Calculated properties

[r2SCAN+U] Cr3O4 (space group I4_1/amd): rms displacement along one axis at 298 K (Cr) = 0.070 Å, rms displacement along one axis at 298 K (O) = 0.069 Å
[r2SCAN] As7Mg6Ni16 (space group Fm-3m): rms displacement along one axis at 298 K (Mg) = 0.093 Å, rms displacement along one axis at 298 K (Ni) = 0.085 Å, rms displacement along one axis at 298 K (As) = 0.074 Å
[r2SCAN] Ba3SrNb2O9 (space group P63/m): rms displacement along one axis at 298 K (Ba) = 0.113 Å, rms displacement along one axis at 298 K (Sr) = 0.084 Å, rms displacement along one axis at 298 K (Nb) = 0.084 Å, rms displacement along one axis at 298 K (O) = 0.130 Å
[r2SCAN] chalcopyrite CuAlSe2 (space group I-42d): rms displacement along one axis at 298 K (Cu) = 0.129 Å, rms displacement along one axis at 298 K (Al) = 0.096 Å, rms displacement along one axis at 298 K (Se) = 0.095 Å
[r2SCAN] Cu4NaO12Te2Tl3 (space group C2/m): rms displacement along one axis at 298 K (Na) = 0.125 Å, rms displacement along one axis at 298 K (Tl) = 0.190 Å, rms displacement along one axis at 298 K (Cu) = 0.097 Å, rms displacement along one axis at 298 K (Te) = 0.080 Å, rms displacement along one axis at 298 K (O) = 0.102 Å
[r2SCAN] C4CoSc3 (space group Immm): rms displacement along one axis at 298 K (Sc) = 0.058 Å, rms displacement along one axis at 298 K (Co) = 0.058 Å, rms displacement along one axis at 298 K (C) = 0.064 Å
[r2SCAN] CaO4Y2 (space group Fd-3m): rms displacement along one axis at 298 K (Ca) = 0.079 Å, rms displacement along one axis at 298 K (Y) = 0.070 Å, rms displacement along one axis at 298 K (O) = 0.080 Å
[r2SCAN+U] FeMg2O6Te (space group P1): rms displacement along one axis at 298 K (Mg) = 0.075 Å, rms displacement along one axis at 298 K (Fe) = 0.074 Å, rms displacement along one axis at 298 K (Te) = 0.054 Å, rms displacement along one axis at 298 K (O) = 0.074 Å
[r2SCAN+rVV10] vacancy-ordered double perovskite Rb2PdBr6 (space group Fm-3m): rms displacement along one axis at 298 K (Rb) = 0.171 Å, rms displacement along one axis at 298 K (Pd) = 0.118 Å, rms displacement along one axis at 298 K (Br) = 0.165 Å
[r2SCAN] Al8CaCu4 (space group I4/mmm): rms displacement along one axis at 298 K (Ca) = 0.076 Å, rms displacement along one axis at 298 K (Cu) = 0.084 Å, rms displacement along one axis at 298 K (Al) = 0.081 Å
[r2SCAN] LiNbO3-type O3TiZn (space group R3c): rms displacement along one axis at 298 K (Zn) = 0.083 Å, rms displacement along one axis at 298 K (Ti) = 0.064 Å, rms displacement along one axis at 298 K (O) = 0.076 Å
[r2SCAN+U] Ba3CoSb2O9 (space group P-3m1): rms displacement along one axis at 298 K (Ba) = 0.072 Å, rms displacement along one axis at 298 K (Co) = 0.069 Å, rms displacement along one axis at 298 K (Sb) = 0.051 Å, rms displacement along one axis at 298 K (O) = 0.087 Å
[r2SCAN] In2MoO6 (space group P4_2/mnm): rms displacement along one axis at 298 K (In) = 0.072 Å, rms displacement along one axis at 298 K (Mo) = 0.064 Å, rms displacement along one axis at 298 K (O) = 0.082 Å
[r2SCAN+rVV10] Am4Br6O (space group P6_3mc): rms displacement along one axis at 298 K (Am) = 0.125 Å, rms displacement along one axis at 298 K (O) = 0.112 Å, rms displacement along one axis at 298 K (Br) = 0.133 Å
[r2SCAN] AlNNd2O3 (space group I4mm): rms displacement along one axis at 298 K (Nd) = 0.061 Å, rms displacement along one axis at 298 K (Al) = 0.061 Å, rms displacement along one axis at 298 K (O) = 0.074 Å, rms displacement along one axis at 298 K (N) = 0.073 Å
[r2SCAN] Ca7Cl2H12 (space group P-6): rms displacement along one axis at 298 K (Ca) = 0.090 Å, rms displacement along one axis at 298 K (H) = 0.154 Å, rms displacement along one axis at 298 K (Cl) = 0.099 Å
[r2SCAN] RbYO2 (space group R-3m): rms displacement along one axis at 298 K (Rb) = 0.106 Å, rms displacement along one axis at 298 K (Y) = 0.067 Å, rms displacement along one axis at 298 K (O) = 0.081 Å
[r2SCAN] CaSnO3 (space group R-3): rms displacement along one axis at 298 K (Ca) = 0.078 Å, rms displacement along one axis at 298 K (Sn) = 0.061 Å, rms displacement along one axis at 298 K (O) = 0.080 Å
[r2SCAN] Ta5S8 (space group P63/mmc): rms displacement along one axis at 298 K (Ta) = 0.059 Å, rms displacement along one axis at 298 K (S) = 0.068 Å
[r2SCAN] Co3Ni4 (space group I4/mmm): rms displacement along one axis at 298 K (Co) = 0.064 Å, rms displacement along one axis at 298 K (Ni) = 0.062 Å
[r2SCAN] pyrochlore O7Sm2Zr2: rms displacement along one axis at 298 K (Sm) = 0.090 Å, rms displacement along one axis at 298 K (Zr) = 0.061 Å, rms displacement along one axis at 298 K (O) = 0.082 Å
[r2SCAN] Cu3PS4 (space group Pmn2_1): rms displacement along one axis at 298 K (Cu) = 0.115 Å, rms displacement along one axis at 298 K (P) = 0.078 Å, rms displacement along one axis at 298 K (S) = 0.087 Å
[r2SCAN] BiO6Sr2V (space group Cmc2_1): rms displacement along one axis at 298 K (Sr) = 0.101 Å, rms displacement along one axis at 298 K (Bi) = 0.088 Å, rms displacement along one axis at 298 K (V) = 0.088 Å, rms displacement along one axis at 298 K (O) = 0.115 Å
[r2SCAN] KO3 (space group I4/mcm): rms displacement along one axis at 298 K (K) = 0.159 Å, rms displacement along one axis at 298 K (O) = 0.188 Å
[r2SCAN] Cu2MgS4Si (space group I-42m): rms displacement along one axis at 298 K (Cu) = 0.122 Å, rms displacement along one axis at 298 K (Mg) = 0.113 Å, rms displacement along one axis at 298 K (Si) = 0.083 Å, rms displacement along one axis at 298 K (S) = 0.093 Å
[r2SCAN] ferroelectric Al2BaO4: rms displacement along one axis at 298 K (Ba) = 0.096 Å, rms displacement along one axis at 298 K (Al) = 0.077 Å, rms displacement along one axis at 298 K (O) = 0.117 Å